1. BaAu₆Al₂Sn₂ (space group #2): DFT (r2SCAN) ρλ product along the least favorable axis 26.9 ×10⁻¹⁶ Ω m²
2. BaAu₂In (space group #194): DFT (r2SCAN) ρλ product along the least favorable axis 41.8 ×10⁻¹⁶ Ω m²
3. Ta₄FeGe (space group #124): DFT (r2SCAN) ρλ product along the least favorable axis 38.8 ×10⁻¹⁶ Ω m²
4. Ir₅Zn (space group #123): DFT (r2SCAN) ρλ product along the least favorable axis 9.72 ×10⁻¹⁶ Ω m²
5. Ti4AlPN2 (space group P-6m2): DFT (r2SCAN) ρλ product along the least favorable axis 22.5 ×10⁻¹⁶ Ω m²
6. Y₂Cu₇Al₃ (space group #10): DFT (r2SCAN) ρλ product along the least favorable axis 16.9 ×10⁻¹⁶ Ω m²
7. LaCu₂P₂ (space group #164): DFT (r2SCAN) ρλ product along the least favorable axis 13.9 ×10⁻¹⁶ Ω m²
8. Pd₂HfSb (space group #194): DFT (r2SCAN) ρλ product along the least favorable axis 37.5 ×10⁻¹⁶ Ω m²
9. CaSc(BO3)2 (space group R-3): DFT (r2SCAN) ρλ product along the least favorable axis 182 ×10⁻¹⁶ Ω m², spin polarization of the current -100 %
10. WCrIr₆ (space group #123): DFT (r2SCAN) ρλ product along the least favorable axis 9.40 ×10⁻¹⁶ Ω m², spin polarization of the current 17 %
11. Y₃Cu₃Ga₈ (space group #71): DFT (r2SCAN) ρλ product along the least favorable axis 34.5 ×10⁻¹⁶ Ω m²
12. Y₂CoZn (space group #38): DFT (r2SCAN) ρλ product along the least favorable axis 45.1 ×10⁻¹⁶ Ω m²
13. Co₇Pt₆ (space group #166): DFT (r2SCAN) ρλ product along the least favorable axis 15.9 ×10⁻¹⁶ Ω m², spin polarization of the current 51 %
14. CrSn₂ (space group #70): DFT (r2SCAN) ρλ product along the least favorable axis 28.8 ×10⁻¹⁶ Ω m²
15. ScPdSn (space group P-62m): DFT (r2SCAN) ρλ product along the least favorable axis 22.8 ×10⁻¹⁶ Ω m²
16. Sc6Rh2Ga (space group Immm): DFT (r2SCAN) ρλ product along the least favorable axis 41.4 ×10⁻¹⁶ Ω m²
17. Ti₂Fe₂Rh₂InGa (space group #115): DFT (r2SCAN) ρλ product along the least favorable axis 24.6 ×10⁻¹⁶ Ω m²
18. HfTiZnAl (space group #99): DFT (r2SCAN) ρλ product along the least favorable axis 24.6 ×10⁻¹⁶ Ω m², spin polarization of the current 10 %
19. Zn₄CrSe₅ (space group #8): DFT (r2SCAN) ρλ product along the least favorable axis 210 ×10⁻¹⁶ Ω m², spin polarization of the current 100 %
20. Mg6AuIn (space group P-6m2): DFT (r2SCAN) ρλ product along the least favorable axis 15.2 ×10⁻¹⁶ Ω m²
21. chromium mononitride (space group #109): DFT (r2SCAN) ρλ product along the least favorable axis 80.4 ×10⁻¹⁶ Ω m²
22. NiCu (space group P-6m2): DFT (r2SCAN) ρλ product along the least favorable axis 10.5 ×10⁻¹⁶ Ω m²
23. C36 TaCo2 (space group P63/mmc): DFT (r2SCAN) ρλ product along the least favorable axis 16.6 ×10⁻¹⁶ Ω m², spin polarization of the current 25 %
24. LaIrSiP (space group #129): DFT (r2SCAN) ρλ product along the least favorable axis 23.6 ×10⁻¹⁶ Ω m²